Computed values

Q: What does DFT (PBEsol) give for CaLu₂PbPo₂ (P3̄m1, #164)?
A: The unit cell volume is 182.7 Å³ and the number of formula units Z is 1.